DFT results

- CeNiCd (space group P-62m): r²SCAN+rVV10 volume of the unit cell (Z = 3) 180.0 Å³
- Ba3N (space group Cmme): MACE-MPA-0 (machine-learned potential) (remark: doubtful: it relaxed to a cell whose proportions differ from the given one's by over 8%) volume of the unit cell (Z = 4) 719.9 Å³
- Mg2GaCr3S8 (space group R-3m): r²SCAN+rVV10 volume of the unit cell (hexagonal axes) 790.4 Å³, number of atoms in the cell 42
- chalcopyrite ZnSnAs2 (space group I-42d): r²SCAN volume of the unit cell (16 atoms) 404.5 Å³, volume per atom 25.28 Å³
- B3 ZrC: PBEsol volume of the unit cell (8 atoms) 127.8 Å³
- WCaBa2O6 (space group C2/m): r²SCAN+rVV10 volume of the unit cell 293.4 Å³, number of formula units Z 2
- B4Se4ClF3 (space group Amm2): SevenNet-l3i5+D3(BJ) (machine-learned potential) volume of the unit cell 553.4 Å³, number of formula units Z 2
- MgTiAuAg (space group F-43m): r²SCAN+SOC volume of the unit cell (Z = 4) 273.1 Å³
- Sc3RhO (space group Cmcm): r²SCAN volume of the unit cell 321.4 Å³, number of formula units Z 4
- rutile-type IrO2: optB88-vdW volume of the unit cell (Z = 2) 65.16 Å³
- WSSe (space group P3m1): GFN1-xTB (tight binding) volume of the unit cell (12 atoms) 214.4 Å³
- NbNO (space group I4_1md): OFR2 volume of the unit cell 156.9 Å³, number of formula units Z 4, volume per atom 13.08 Å³
- Al2LuScO6 (space group I-42m): MACE-MPA-0 (machine-learned potential) volume of the unit cell 194.8 Å³, number of atoms in the cell 20
- half-Heusler BiNiY (space group F-43m): PET-OMat-S (machine-learned potential) volume of the unit cell (12 atoms) 273.0 Å³
- FeNa3F6 (space group R-3): r²SCAN+U volume of the unit cell (hexagonal axes) 385.5 Å³, number of atoms in the cell 30, volume per atom 12.85 Å³
- In2AgAsS2 (space group I-4m2): r²SCAN+rVV10 volume of the unit cell 306.3 Å³, number of formula units Z 2
- B2 IrY: PBEsol volume of the unit cell 38.74 Å³, number of formula units Z 1, volume per atom 19.37 Å³
- Ti3TaSi8 (space group C222): MACE-MPA-0 (machine-learned potential) volume of the unit cell 340.2 Å³, number of atoms in the cell 24
- CuPt-ordered Ga2AsSb (space group R3m): SG4 volume of the unit cell (hexagonal axes, 12 atoms) 306.0 Å³
- AgPtHf (space group P4/nmm): r²SCAN volume of the unit cell (6 atoms) 107.6 Å³, volume per atom 17.93 Å³
- SnPbSSe (space group R3m): PBEsol volume of the unit cell (hexagonal axes, 12 atoms) 322.5 Å³
- V4C3 (space group R-3m): HSE06 volume of the unit cell (hexagonal axes, 21 atoms) 198.9 Å³, volume per atom 9.473 Å³
- Y3SiN2 (space group P6_3/mmc): r²SCAN volume of the unit cell (Z = 2) 210.0 Å³
- AlWZrC (space group P6_3mc): WC volume of the unit cell (8 atoms) 118.6 Å³